r2SCAN+rVV10 with HSE06 band edges run on BaMg2Bi2 in P-3m1, #164, oxygen incorporated on the bismuth sublattice finished: emission width at 300 K (electron capture at charge +1) = 0.24 eV
r2SCAN+SOC run on Cu2HfTe3 in C2/m, #12 (remark: The undoped crystal's own electrons and holes change the coefficient by 10 μV/K or more up to 10¹⁹ per cm³ at 300 K, up to 10¹⁹ at 600 K and up to 10²⁰ at 900 K, and the second set's often at heavier doping and lower temperature too. Those values, of which some even have their sign reversed, hang on the gap, and on giving electrons and holes the same relaxation time. r2SCAN usually makes a gap too narrow. HSE06 gives these bands a gap of 0.41 eV) finished: undoped conductivity over relaxation time (300 K) = 0.26 ×10¹⁸ per Ω m s, undoped conductivity over relaxation time (600 K) = 1.7 ×10¹⁸ per Ω m s, undoped conductivity over relaxation time (900 K) = 3.9 ×10¹⁸ per Ω m s
DFT-r2SCAN run on Sr3Au3Al in C2/m, #12 finished: resistivity times mean free path along worst axis = 49.8 ×10⁻¹⁶ Ω m²
DFT-PBEsol run on Pb4MnSe2Te3 in I4mm, -2.4% biaxial strain in the (001) plane (remark: not the ground state) finished: largest spin moment on one atom = 4.345 μB, energy relative to the unstrained cell = 13.83 meV/atom, mean in-plane stress, positive in tension = -3.203 GPa
DFT-r2SCAN run on Pt2Zn in P2/m, #10 finished: states at the Fermi level per eV per atom of its element (Pt 5d) = 0.56, states at the Fermi level per eV per atom of its element (Zn 3d) = 0.009
SevenNet-l3i5 (machine-learned potential) run on AgNi2AlO4 in I-42m, #121, +2.4% biaxial strain in the (110) plane finished: volume = 13 Å³/atom
DFT-r2SCAN run on Rb2ZnPdF6 in Fm-3m finished: formation energy = -2.5 eV/atom
r2SCAN+rVV10 run on Tl3Bi2NpTe6 in C2/m, #12 finished: electrons per atom (filled shells, Np 6d) = 2.0, electrons per atom (filled shells, Np 5f) = 4.2, band centre from the valence band top (filled shells, Np 5f) = -0.69 eV, electrons per atom (filled shells, Te 5s) = 1.7, band centre from the valence band top (filled shells, Te 5s) = -10.85 eV, electrons per atom (filled shells, Te 5p) = 4.4
r2SCAN+rVV10 run on amorphous Si31.9Zr3.5O51.6N12.9 (remark: a learned potential made the glass) finished: electronic dielectric constant = 2.72, static dielectric constant = 5.86
r2SCAN+rVV10 run on amorphous Ta50Bi30Ti20 oxide (remark: a learned potential made the glass) finished: density = 7.53 g/cm³
DFT-r2SCAN run on orthorhombic CoTe2 finished: mean Bader basin volume (Co) = 12.7 Å³, mean Bader basin volume (Te) = 27.2 Å³
DFT-r2SCAN run on MgScCrS4 in Imma, #74, at 600 K finished: cubic forces at classical thermal displacements percent of harmonic = 25, four phonon percent of heat carrying phonons scattering = 12, tunnelling percent of conductivity = 6
DFT-HSE06 run on LaCeO2I2 in P4mm, #99 finished: theoretical least direct gap = 3.51 eV
DFT-r2SCAN run on Ga5AlN5As in Cm, C substituting for N (site 3 of 5), 1 in 15 (remark: doubtful) finished: substitution energy = 1.5 eV
DFT-r2SCAN run on TiMn2GaC2 in P63/mmc, #194 finished: bulk modulus = 166 GPa
r2SCAN shifted to the HSE06 gap run on Y2NpO6 in Immm finished: refractive index at long wavelengths = 2.36, electronic permittivity = 5.56, refractive index at 589 nm = 2.59, birefringence at long wavelengths = 0.182, birefringence at 589 nm = 0.507, onset of direct absorption at 1 per μm = 2.54 eV